Computed values

At the r²SCAN shifted to the HSE06 gap level, LiCeOSe (P4/nmm) shows a refractive index perpendicular to the c axis at 589 nm of 2.17 and a c-axis refractive index at 589 nm of 2.13.
According to r²SCAN shifted to the HSE06 gap, Co3(N2H4)2(N3)6 (P21/c) has a principal refractive index at 589 nm (5° from a) of 1.69, a RI at 589 nm (close to the ab-plane normal) of 1.99 and a real part of the refractive index for E ∥ b at 589 nm of 2.07.
According to r²SCAN shifted to the HSE06 gap + SOC, LiTlPb2Cl6 (R3) has a refractive index perpendicular to the c axis at 589 nm of 2.14 and a c-axis refractive index at 589 nm of 2.11.
At the r²SCAN+rVV10 shifted to the HSE06 gap level, C7H9NO3 (P2_12_12_1, orthorhombic) shows an a-axis refractive index at 589 nm of 1.72, a real part of the refractive index for E ∥ b at 589 nm of 1.67 and a c-axis refractive index at 589 nm of 1.68.
According to r²SCAN+rVV10 shifted to the HSE06 gap, Cs2LiLaI6 (P-3m1) has a refractive index perpendicular to the c axis at 589 nm of 2.02 and a c-axis refractive index at 589 nm of 2.03.
At the r²SCAN+rVV10 shifted to the HSE06 gap level, KAgSiAs2 (Cmme, orthorhombic) shows an a-axis refractive index at 589 nm of 2.92, a real part of the refractive index for E ∥ b at 589 nm of 2.76 and a c-axis refractive index at 589 nm of 3.45.
According to r²SCAN+U+rVV10 shifted to the HSE06 gap, RbMnBrCl2 (R-3m) has a refractive index perpendicular to the c axis at 589 nm of 1.78 and a c-axis refractive index at 589 nm of 1.80.
At the r²SCAN+rVV10 shifted to the HSE06 gap level, zirconium(II) iodide (P-1, triclinic) shows an index of refraction at 45° to the b-axis for a wavelength of 589 nm of 2.64, a refractive index at 589 nm at 14° to the c axis of 2.86 and a principal refractive index at 589 nm (31° from a) of 3.37.
According to r²SCAN shifted to the HSE06 gap + SOC, Rb3Bi2ScS6 (C2/m, monoclinic) has a refractive index along c* at a wavelength of 589 nm of 2.71, an a-axis refractive index at 589 nm of 3.36 and a real part of the refractive index for E ∥ b at 589 nm of 3.36.
At the r²SCAN shifted to the HSE06 gap level, BaSrCr2O8 (R-3, rhombohedral) shows a refractive index perpendicular to the c axis at 589 nm of 2.07 and a c-axis refractive index at 589 nm of 2.05.
At the r²SCAN shifted to the HSE06 gap level, Ra3CdSi2O8 (P-3m1, trigonal) shows a refractive index perpendicular to the c axis at 589 nm of 1.83 and a c-axis refractive index at 589 nm of 1.86.
According to r²SCAN+U shifted to the HSE06 gap, Ag2CoMnCl6 (R3) has a refractive index perpendicular to the c axis at 589 nm of 1.97 and a c-axis refractive index at 589 nm of 1.93.
At the r²SCAN shifted to the HSE06 gap + SOC level, AlIrF6 (R-3, rhombohedral) shows a refractive index perpendicular to the c axis at 589 nm of 1.60 and a c-axis refractive index at 589 nm of 1.61.
According to r²SCAN+U shifted to the HSE06 gap, PbMn(PO4)2 (C2/m, monoclinic) has a principal refractive index at 589 nm (33° from a) of 2.06, a real part of the refractive index for E ∥ b at 589 nm of 2.11 and a refractive index at 589 nm at 29° to the c axis of 2.20.
At the r²SCAN+rVV10 shifted to the HSE06 gap level, InAsS4 (I-4, tetragonal) shows a refractive index perpendicular to the c axis at 589 nm of 2.54 and a c-axis refractive index at 589 nm of 2.49.
According to r²SCAN+rVV10 shifted to the HSE06 gap, C8H8O6Zn (C2/c, monoclinic) has a real part of the refractive index for E ∥ b at 589 nm of 1.75, a principal refractive index at 589 nm (47° from a) of 1.77 and a refractive index at 589 nm at 34° to the c axis of 1.88.
At the r²SCAN shifted to the HSE06 gap + SOC level, Sr3Po2Se (P-3m1, trigonal) shows a refractive index perpendicular to the c axis at 589 nm of 2.90 and a c-axis refractive index at 589 nm of 2.95.
At the r²SCAN shifted to the HSE06 gap level, Ag3RhCl6 (P21/c) shows a refractive index at 589 nm at 60° to the c axis of 2.39, a principal refractive index at 589 nm (26° from a) of 2.45 and a real part of the refractive index for E ∥ b at 589 nm of 2.51.
At the r²SCAN+rVV10 shifted to the HSE06 gap level, CuCd3Br8 (C2/m, monoclinic) shows a refractive index nearly perpendicular to (100) at a wavelength of 589 nm of 2.11, a refractive index at 589 nm at 26° to the c axis of 2.28 and an index of refraction at 26° to the b-axis for a wavelength of 589 nm of 2.34.
According to r²SCAN+U shifted to the HSE06 gap, Na2FeSnF6 (P1, triclinic) has a principal refractive index at 589 nm (50° from a) of 1.67, an index of refraction at 21° to the b-axis for a wavelength of 589 nm of 1.67 and a RI at 589 nm (close to the ab-plane normal) of 1.69.
According to r²SCAN+rVV10 shifted to the HSE06 gap, Tl2ThBr4Cl2 (C2/m) has a principal refractive index at 589 nm (51° from a) of 2.04, a real part of the refractive index for E ∥ b at 589 nm of 2.06 and a refractive index at 589 nm at 13° to the c axis of 2.09.
At the r²SCAN shifted to the HSE06 gap level, BaY2Ge3O10 (P2_1/m, monoclinic) shows a real part of the refractive index for E ∥ b at 589 nm of 1.78, a refractive index at 589 nm at 41° to the c axis of 1.79 and a principal refractive index at 589 nm (25° from a) of 1.81.
At the r²SCAN+rVV10 shifted to the HSE06 gap level, Ba2GeS4 (Pnma, orthorhombic) shows an a-axis refractive index at 589 nm of 2.36, a real part of the refractive index for E ∥ b at 589 nm of 2.36 and a c-axis refractive index at 589 nm of 2.29.
According to r²SCAN+U shifted to the HSE06 gap, K2FePt2O6 (C2/m) has a refractive index along c* at a wavelength of 589 nm of 2.06, a real part of the refractive index for E ∥ b at 589 nm of 2.45 and an a-axis refractive index at 589 nm of 2.54.